Calculated properties

Task: estimate the r2SCAN result for LaSb2O4I (P4/mmm).
Answer: conventional cell volume 147.8 Å³ and number of formula units Z 1

Task: estimate the r2SCAN+rVV10 result for NaPb (R-3m).
Answer: volume of the unit cell (hexagonal axes, Z = 6) 378.1 Å³